According to DFT-r2SCAN, Be₂NiSc (space group R3̄m, no. 166) has a unit cell volume (hexagonal axes) of 431.6 Å³ and a number of atoms in the cell of 36. At the SevenNet-l3i5 (machine-learned potential) level, TiPtSi (space group F222) shows a cell volume of 366.3 Å³, a number of formula units Z of 8 and a volume per atom of 15.26 Å³. According to DFT-r2SCAN, CaGeNi₂Sb (space group I4mm, no. 107) has a unit cell volume of 182.2 Å³ and a number of atoms in the cell of 10. According to DFT-r2SCAN, PdRh₂Sn (space group I4/mmm, no. 139) has a unit-cell volume of 123.4 Å³, a number of formula units Z of 2 and a volume per atom of 15.42 Å³. At the GFN1-xTB (tight binding) level, AlGa₄NP₄ (space group R3m, no. 160) shows a unit-cell volume (hexagonal axes, Z = 3) of 614.3 Å³ and a volume per atom of 20.48 Å³. According to DFT-r2SCAN, LiNi₃O₄ (space group Pm3̄m, no. 221) has a volume of the unit cell of 67.76 Å³ and a number of formula units Z of 1. According to r2SCAN+SOC, AgBiMg (space group C2/m, no. 12) has a cell volume V (Z = 4) of 299.1 Å³ and a volume per atom of 24.92 Å³. According to DFT-r2SCAN, Al₂BaO₆Zr (space group C2/c, no. 15) has a conventional cell volume (80 atoms) of 1135 Å³. According to r2SCAN+U, O₅Ti₂V (space group Cm, no. 8) has a cell volume V (Z = 4) of 372.2 Å³. According to DFT-r2SCAN, Na₂PdTe₂ (space group C2/m, no. 12) has a unit cell volume of 281.1 Å³, a number of formula units Z of 2 and a volume per atom of 28.11 Å³. At the PBE+D3(BJ) level, BiOS₂Y (space group P4/nmm, no. 129) shows a unit cell volume of 210.5 Å³, a number of atoms in the cell of 10 and a volume per atom of 21.05 Å³. According to DFT-HSE06, Nb₁₂Ta₂Ti (space group I4/m, no. 87) has a unit-cell volume of 534.0 Å³ and a number of formula units Z of 2. At the DFT-PBE level, ZrSn2HfO8 (space group I-4) shows a conventional cell volume of 280.6 Å³, a number of formula units Z of 2 and a volume per atom of 11.69 Å³. According to r2SCAN+D3(BJ), PdPt₃Se₈ (space group R3̄m, no. 166) has a cell volume (hexagonal axes, 36 atoms) of 805.1 Å³. At the DFT-HSE06 level, Al₅As₃P₂ (space group C2, no. 5) shows a unit cell volume of 438.5 Å³ and a number of formula units Z of 2. At the DFT-r2SCAN level, CaCu₂Zn₁₀ (space group Fmmm, no. 69) shows a cell volume of 772.2 Å³, a number of atoms in the cell of 52 and a volume per atom of 14.85 Å³. At the DFT-PBEsol level, C₂GeSi₃ (space group P6₃mc, no. 186) shows a volume of the conventional unit cell of 155.4 Å³ and a number of atoms in the cell of 12. According to DFT-r2SCAN, CaNiSn₃ (space group Cmmm, no. 65) has a unit cell volume of 479.4 Å³ and a number of atoms in the cell of 20. At the DFT-r2SCAN level, BiNb₂ (space group P4/nmm, no. 129) shows a cell volume (6 atoms) of 137.9 Å³. According to SevenNet-l3i5 (machine-learned potential), lithium metathioborate (space group P3m1, no. 156) has a conventional cell volume (Z = 1) of 60.18 Å³. At the DFT-r2SCAN level, GeO₇Sc₂Si (space group Cm, no. 8) shows a unit-cell volume (22 atoms) of 263.3 Å³ and a volume per atom of 11.97 Å³. According to SevenNet-0 (machine-learned potential), Pt₂RhZn (space group Pmm2, no. 25) has a unit-cell volume (Z = 1) of 59.66 Å³. At the PET-OMat-S (machine-learned potential) level, Ni3Al2AgCu9 (space group Cm) shows a volume of the conventional unit cell of 370.6 Å³ and a number of atoms in the cell of 30. At the DFT-PBE level, InAuO (space group P4222) shows a cell volume V (12 atoms) of 260.1 Å³.